First-principles data

crystal  symmetry  method  result
Rb$_2$Ba$_2$Sr$_2$W$_2$O$_{11}$  No. 5  r²SCAN  unit cell volume (38 atoms) 620.9 Å³
β-SbO2  C2/c  PBEsol  unit cell volume 304.8 Å³; number of atoms in the cell 24